hexagonal Pd6MgTe2 in P-62m
functional: r2SCAN meta-GGA
Im ε_inter at ħω = 0.5 eV: 72
Im ε_inter at ħω = 0.75 eV: 60
Im ε_inter at ħω = 1 eV: 29
Im ε_inter at ħω = 1.25 eV: 22
Im ε_inter at ħω = 1.5 eV: 17
Im ε_inter at ħω = 2 eV: 24

trigonal PuAcLiO6 in P312
functional: HSE06 hybrid DFT
computed direct gap Eg^dir: 2.17 eV
computed band gap including spin-orbit coupling: 1.76 eV
computed min. direct gap (incl. SOC): 1.78 eV

monoclinic MoW2S4Te2 in Cm, 2D sheet, 2-layer
functional: r2SCAN+D3(BJ)
remark: doubtful
surface ionization energy: 3.78 eV

Rb2Mo3O9(TeO3) in P31c
functional: r2SCAN, static, by perturbation theory
powder average of the second-order non-linear coefficient d at zero frequency: 8.44 pm/V
maximum co-polarised NLO coefficient d in the static limit: 10.80 pm/V

trigonal PdRh2Mg6 in P-3m1
functional: DFT-LDA
D(E) averaged from about 0.2 eV below to about 0.2 eV above EF: 0.294 states/eV per atom

orthorhombic SnAg3Cl8 in C222
functional: r2SCAN+rVV10
Ag 4d partial density of states at the Fermi level per eV per Ag atom: 0.76
Sn 5s partial density of states at the Fermi level per eV per Sn atom: 0.001
Sn 5p partial density of states at the Fermi level per eV per Sn atom: 0.005
Cl 3p partial density of states at the Fermi level per eV per Cl atom: 0.34

orthorhombic Cu2BaS2
functional: r2SCAN meta-GGA
elastic tensor component C11: 98.9 GPa
elastic tensor component C12: 54.3 GPa
elastic tensor component C13: 55.7 GPa
elastic tensor component C22: 128 GPa
elastic tensor component C23: 41.5 GPa
elastic tensor component C33: 132 GPa

V2Ir3Zn in P4/mmm
functional: r2SCAN meta-GGA
D(E) averaged from about 0.2 eV below to about 0.2 eV above EF: 0.850 states/eV per atom

Na2Co(PO4)F in P63/m
functional: HSE06 hybrid DFT
computed direct gap Eg^dir: 4.94 eV

triclinic Ba8Al10O41B12 in P-1, N substituting for O, 2i position, fractional coordinates 0.2, 0.85, 0.33
functional: r2SCAN with HSE06 band edges
remark: further charges may be stable
unpaired-spin count for q = 0: 1
unpaired-spin count for q = -1: 0.00

NaCu6O8 in Fm-3m
functional: r2SCAN meta-GGA
formation enthalpy: -0.75 eV per atom

trigonal CrCsS2O8 in P-3
functional: MACE-MPA-0 (machine-learned potential)
elastic stiffness coefficient c44: 17.98 GPa
Poisson's ratio (Voigt–Reuss–Hill average): 0.222
speed of sound (longitudinal, polycrystalline): 4.319 km/s
isotropic aggregate VS: 2.583 km/s
θD from elastic constants: 340.2 K

K3Np2ZrS6 in C2/m
functional: r2SCAN+rVV10
net magnetic moment μ: 0.00 μB/atom

orthorhombic PNF2 in Cmc21, free holes
functional: r2SCAN + SOC
(PF/τ)_max (300 K): 38 ×10¹⁰ W/(m K² s)
(PF/τ)_max (600 K): 59 ×10¹⁰ W/(m K² s)
(PF/τ)_max (900 K): 69 ×10¹⁰ W/(m K² s)

monoclinic strontium selenite in P21/m, N substituting for O, at (0.83, 0.25, 0.89) on a 2e lattice site
functional: r2SCAN with HSE06 band edges
(0/+) defect level above the top of the valence band: 1.48 eV
(0/+) defect level below the bottom of the conduction band: 3.67 eV
(-/0) defect level above the top of the valence band: 2.04 eV
(-/0) defect level below the bottom of the conduction band: 3.10 eV

hexagonal AgLa3SiS7(10-11) slab in P63, S (out of LaS) termination above half a plane of S, La and SiS, from the bulk band edges
functional: r2SCAN meta-GGA
surface ionization energy: 6.49 eV

amorphous Si93Sr7 oxide
functional: r2SCAN+rVV10
remark: a learned potential made the glass; the cells have voids
density ρ: 2.37 g/cm3

Ga2BiP in I-42d, (110) surface
functional: r2SCAN meta-GGA
surface ionization energy: 4.75 eV

rhombohedral SnLa2SrO6 in R3, P = 4 GPa
functional: DFT (PBEsol)
computed VBM–CBM gap: 3.62 eV

orthorhombic SbO5As in P212121, O self-interstitial
functional: r2SCAN with HSE06 band edges
remark: further charges may be stable
E_ZPL (hole capture, initial charge +1): 2.19 eV
structural relaxation energy after a defect of charge +1 captures a hole: 1.36 eV
average vibrational quantum for hole capture by a center of charge +1: 80 meV
lower-bound Huang-Rhys factor for capture of a hole by the defect with charge +1: 16.9
classical activation energy for non-radiative capture of a hole by the defect with charge +1: 0.13 eV
emission peak energy for radiative hole capture in charge state +1: 0.83 eV

tetragonal Sn3Pt12Mn in P4/mmm
functional: DFT (PBEsol)
average phonon-limited current spin polarization: 26 %
maximum current spin polarization in any direction (electron–phonon scattering only): 28 %
unsigned mean current spin polarisation with phonon scattering alone: 26 %
electron-phonon resistivity at 300 K along the direction of highest conductivity: 34.08 μΩ cm

triclinic MoRb2BrCl6 in P1
functional: r2SCAN+U+rVV10 shifted to the HSE06 gap
computed absorption onset energy minus bandgap: 0.01 eV
photon energy hν at the 10 per micron onset of direct absorption: 1.18 eV
direct optical absorption coefficient α at λ = 589 nm: 9.5 per μm
photovoltaic efficiency limit of a 0.5 μm film from direct optical transitions: 27.4 %

rhombohedral OsBa3NaO6 in R-3c
functional: r2SCAN shifted to the HSE06 gap
refractive index perpendicular to the c axis at 589 nm: 2.16
real part of the refractive index for E ∥ c at 589 nm: 2.21

Sr5GaGe2 in I4/mcm
functional: r2SCAN meta-GGA
electric field gradient Vzz at Ga: -7.09 ×10²¹ V/m²
η of the EFG at Ga: 0.00
magnitude of the Ga quadrupole coupling constant: 29.3 MHz
highest Ga NQR frequency: 14.7 MHz
electric field gradient Vzz at Ge: 10.3 ×10²¹ V/m²
η of the EFG at Ge: 0.49

tetragonal Co2MoTiGe2 in P-42c
functional: r2SCAN+rVV10
K0: 196 GPa

Mg2TeBr2 in R-3m
functional: HSE06+D3
formation enthalpy: -1.37 eV per atom

CuAu-ordered copper indium sulfide in P-4m2, In on the S site
functional: r2SCAN with HSE06 band edges
(0/+) defect level above the top of the valence band: 0.90 eV
(0/+) defect level below the bottom of the conduction band: 0.23 eV

rhombohedral Al2Mg3Se6 in R3
functional: optB86b-vdW
remark: doubtful: it includes the strain energy of another functional's geometry
formation enthalpy: -1.06 eV per atom

Cu2Zn7Ga2 in C2/m
functional: r2SCAN meta-GGA
mean atomic volume: 14.3 Å3/atom

hexagonal Al2TmGe2(10-12) slab in P63/mmc
functional: r2SCAN meta-GGA
electron work function: 4.34 eV

rhombohedral Co2Fe3WP6O24 in R3
functional: r2SCAN+U
effective mass of conduction electrons within the a–b plane: 28 m_0
electron effective mass along c: 17 m_0

rhombohedral ZnRh2Sr in R-3m
functional: optPBE-vdW
direction-averaged resistivity scaling figure of merit (ρ0λ): 25.70 10⁻¹⁶ Ω m²
(ρλ)_ab: 17.91 10⁻¹⁶ Ω m²
bulk resistivity × MFP, c direction: 197.1 10⁻¹⁶ Ω m²
Poisson's ratio (Voigt–Reuss–Hill average): 0.324